formula & space group & method & L* & color coordinate a* & CIE b* & C* (CIELAB color) \\
\hline
Zr2CrB6 & P6/mmm & r²SCAN & 74 & -2 & 0.00 & 2 \\
CrRh2Zn & P4/mmm & r²SCAN & 83 & -1 & 5 & 5 \\
MgRh6GeAs3 & P-6m2 & r²SCAN & 75 & 3 & -1 & 3 \\
Fr2CrBr4 & I4/mmm & r2SCAN+U+rVV10 & 32 & -2 & -5 & 5 \\
RhGa2Al & Cmcm & r²SCAN & 77 & -2 & 2 & 3 \\
BaCuMg2Se4 & Cmcm & r²SCAN & 43 & 5 & -10 & 11 \\
Rh3PdB2 & Pm & r²SCAN & 78 & 0.00 & 7 & 7 \\
Y2Pd3CuAl4 & P-4m2 & r²SCAN & 85 & -1 & 22 & 22 \\
Nb5W & Cmmm & r²SCAN & 80 & 1 & -1 & 2 \\
BaAuBi & P63/mmc & r2SCAN+rVV10 & 77 & -1 & 9 & 9 \\
Sc2Ni3Si & R-3m & r²SCAN & 77 & -1 & 7 & 7 \\
Sr4Ag2In & R-3m & r²SCAN & 80 & 5 & 14 & 15 \\
Y4N3S & P63/mmc & r²SCAN & 37 & 17 & -20 & 27 \\
ZrNiRuAl & F-43m & r²SCAN & 72 & 1 & -4 & 4 \\
Ni7Cu & Fm-3m & r²SCAN & 85 & 1 & -1 & 1 \\
La2MgPt2 & P4/mbm & r²SCAN & 72 & 11 & 0.00 & 11 \\
CaAuSb & P63/mmc & r²SCAN & 77 & 0.00 & 3 & 3 \\
V6Rh12Zn & R-3 & r²SCAN & 87 & 0.00 & 0.00 & 0.00 \\
Mg2Au2Ga3 & C2/m & r²SCAN & 86 & 0.00 & 0.00 & 1 \\
ScZr2Zn6 & P6/mmm & r²SCAN & 74 & 1 & 5 & 5 \\
CaMg2Ga2 & I4/mmm & r²SCAN & 83 & 2 & 18 & 18 \\
MnCo3 & P4/mmm & r²SCAN & 81 & -3 & 3 & 4 \\
La12Ni6Zn & Im-3 & r²SCAN & 81 & 0.00 & 5 & 5 \\
BaSrRh2Ge2 & P4mm & r2SCAN+rVV10 & 70 & 6 & 10 & 12 \\